{"compound": "FeZr3", "space_group": "C2/m, No. 12", "method": "r²SCAN", "maximum integrated spin magnetization within an atomic sphere [μB]": 1.71}
{"compound": "Pt3Ni3Mo", "space_group": "P63/m, No. 176", "method": "r²SCAN", "mean atoms-in-molecules (AIM) basin volume for Mo [Å^3]": 12.8, "mean atoms-in-molecules (AIM) basin volume for Ni [Å^3]": 10.6, "mean atoms-in-molecules (AIM) basin volume for Pt [Å^3]": 16.1}
{"compound": "Zn4CdS3Te2", "space_group": "R3m, No. 160", "system": "at 2 GPa", "method": "Stillinger-Weber (force field)", "volume per atom [Å³/atom]": 23.7}
{"compound": "Pm-3m ScPt3(110) on Cmc21 Sr2Nb2O7(010)", "method": "r2SCAN+rVV10", "remark": "this method failed a lab check: work of separation", "W_sep [J/m^2]": 1.56}
{"compound": "ZnBa2AsN", "space_group": "P21/m, No. 11", "system": "at 600 K", "method": "r2SCAN+rVV10", "median phonon MFP for thermal transport [nm]": 12, "v_median of heat-carrying phonons [km s⁻¹]": 2.0, "κ-weighted median phonon relaxation time [ps]": 5.9}
{"compound": "AmNaCs2I6", "space_group": "Fm-3m, No. 225", "method": "r2SCAN+rVV10", "theoretical Eg [eV]": 0.20}
{"compound": "Lu2CrAuC", "space_group": "P4/mmm", "system": "at 4 GPa", "method": "r2SCAN+SOC", "electronic DOS in a window of about ±0.2 eV centered on the Fermi energy [states/eV per atom]": 0.354, "maximum on-site orbital magnetic moment (absolute value) [μB]": 0.043}
{"compound": "Rb2HgZr3O8", "space_group": "R3m", "method": "r2SCAN+SOC", "valence-band spin splitting Δv [meV]": 0.00, "CB spin splitting [meV]": 0.00, "conduction band spin splitting parameter αc [eV Å]": 0.05}
{"compound": "MoW3Se4S4", "space_group": "P-6m2, No. 187", "system": "mobile holes (h⁺)", "method": "r2SCAN+SOC", "remark": "The undoped crystal's own electrons and holes change the coefficient by 10 μV/K or more up to 10¹⁹ per cm³ at 900 K, and the second set's often at heavier doping and lower temperature too. Those values hang on the gap, and on giving electrons and holes the same relaxation time. r2SCAN usually makes a gap too narrow. HSE06 gives these bands a gap of 0.95 eV", "Seebeck coefficient at 300 K and a carrier concentration of 1e+18 cm⁻³ [μV/K]": 425, "Seebeck coefficient at 300 K and a carrier concentration of 1e+19 cm⁻³ [μV/K]": 230, "Seebeck coefficient at 300 K and a carrier concentration of 1e+20 cm⁻³ [μV/K]": 86, "Seebeck coefficient at 300 K and a carrier concentration of 1e+21 cm⁻³ [μV/K]": 30}
{"compound": "Pt3Pd2Fe4", "space_group": "C2/m, No. 12", "method": "r²SCAN", "magnetization M [μB/atom]": 1.62}
{"compound": "NpY2Li2S6", "space_group": "C2/m, No. 12", "method": "HSE06", "theoretical Eg [eV]": 2.88}
{"compound": "ThAs2", "space_group": "Pnma, No. 62", "method": "r²SCAN", "σ_abs/V for a small spherical nanoparticle in water at λ = 400–700 nm [μm²/μm³]": 9.1, "σ_abs/V for a small spherical nanoparticle in water at λ = 700–1350 nm [μm²/μm³]": 2.2}
{"compound": "ZnCuHf", "space_group": "P-62m, No. 189", "method": "r²SCAN", "remark": "metallic, and in good metals electrons carry most of the heat", "Pugh ratio (K/G)": 2.14, "longitudinal wave velocity [km s⁻¹]": 4.57, "transverse speed of sound [km s⁻¹]": 2.45, "average sound speed v_avg [km s⁻¹]": 2.74, "Debye temperature θD [K]": 326, "minimum lattice thermal conductivity [W/mK]": 0.84}
{"compound": "MnMg5Sb4", "space_group": "P3m1, No. 156", "method": "r2SCAN+rVV10", "root-mean-square displacement of magnesium along the c axis at 298 K [angstrom]": 0.134, "Mg RMS displacement ⊥ c at 298 K [angstrom]": 0.145, "root-mean-square displacement of manganese along the c axis at 298 K [angstrom]": 0.127, "Mn RMS displacement ⊥ c at 298 K [angstrom]": 0.134, "root-mean-square displacement of antimony along the c axis at 298 K [angstrom]": 0.109, "Sb RMS displacement ⊥ c at 298 K [angstrom]": 0.127}
{"compound": "Ga2ZnRh", "space_group": "Cmcm, No. 63", "method": "r²SCAN", "bulk modulus B [GPa]": 117}
{"compound": "SnAg3P7", "space_group": "P21/m, No. 11", "system": "mobile holes (h⁺)", "method": "HSE06+SOC", "Seebeck coefficient at 300 K and a carrier concentration of 1e+18 cm⁻³ [μV/K]": 512, "Seebeck coefficient at 300 K and a carrier concentration of 1e+19 cm⁻³ [μV/K]": 317, "Seebeck coefficient at 300 K and a carrier concentration of 1e+20 cm⁻³ [μV/K]": 143, "Seebeck coefficient at 300 K and a carrier concentration of 1e+21 cm⁻³ [μV/K]": 44}
{"compound": "BiAg2SbSe4", "space_group": "Imma, No. 74", "system": "Bi antisite on the Ag site (BiAg), site 4a at 0 0 0, in the growth that favours it most", "method": "r2SCAN with HSE06 band edges", "remark": "further charges may be stable", "defect formation enthalpy with the Fermi energy at midgap [eV]": 0.77}
{"compound": "ScYLa2Se6", "space_group": "P21/c, No. 14", "method": "r2SCAN+rVV10", "44 component of the elastic stiffness tensor in Voigt notation [GPa]": 38.5, "55 component of the elastic stiffness tensor in Voigt notation [GPa]": 20.1, "66 component of the elastic stiffness tensor in Voigt notation [GPa]": 36.5, "15 component of the elastic stiffness tensor in Voigt notation [GPa]": 0.5, "25 component of the elastic stiffness tensor in Voigt notation [GPa]": 2.3, "35 component of the elastic stiffness tensor in Voigt notation [GPa]": -3.5}
{"compound": "HoNaSe2", "space_group": "R-3m, No. 166", "system": "carriers: electrons", "method": "PBEsol, with the gap widened to HSE06's", "remark": "4f levels left out", "ε∞ (scissor-corrected to the HSE06 gap)": 5.6, "static dielectric constant with the band gap corrected to the HSE06 value": 15.2}
{"compound": "ScInS2", "space_group": "P-3m1", "method": "r²SCAN", "theoretical density [g/cm3]": 4.027, "mean nearest-neighbour (NN) spacing [angstrom]": 2.749, "length of lattice vector a [angstrom]": 3.743, "c-axis lattice parameter [angstrom]": 7.610, "⟨dNN⟩ (S site, 3-fold coordination) [angstrom]": 2.598}
{"compound": "Li6Sr3Ta2O11", "space_group": "Pmma", "method": "r²SCAN", "bulk modulus B [GPa]": 102}
{"compound": "LaI2", "space_group": "I4/mmm, No. 139", "method": "r2SCAN+rVV10", "electronic density of states N(EF) with SO coupling [per eV per atom]": 0.38}
{"compound": "In2AuSe", "space_group": "Cmc21, No. 36", "method": "r2SCAN+rVV10", "optical dielectric constant (real part, 633 nm)": 6.1, "ε2 at 633 nm": 18}
{"compound": "CsBrF2", "space_group": "R-3m, No. 166", "method": "r²SCAN", "theoretical density [g/cm3]": 3.36}